DFT results

KCo2In9 [P6/mmm] | r2SCAN | unit cell volume (12 atoms) 281.4 Å³
Cs2SnPbCl3Br3 [Pm] | PBE | unit cell volume (10 atoms) 384.7 Å³
calcium cadmium vanadium oxide CaCdV2O7 [C2] | PBEsol | unit cell volume (Z = 2) 313.4 Å³ | volume per atom 14.24 Å³
CsThBr5 [C2/c] | r²SCAN+rVV10 | unit cell volume 1073 Å³ | number of atoms in the cell 28
Pb4S3Se [Imm2] | rev-vdW-DF2 | unit cell volume 426.7 Å³ | number of formula units Z 2 | volume per atom 26.67 Å³
intermetallic Zr4Co4AlGa [C2/m] | PET-OMat-S (machine-learned potential) | unit cell volume 320.6 Å³ | number of formula units Z 2
Zn2SnSiAs4 [I-4] | r²SCANh | unit cell volume 371.5 Å³ | number of formula units Z 2 | volume per atom 23.22 Å³
LuNi2 Laves phase [Fd-3m] | r2SCAN | unit cell volume 343.4 Å³ | number of atoms in the cell 24